compound; method; volume [Å³ per atom]
Heusler Fe2GaV; DFT-HSE06; 11.2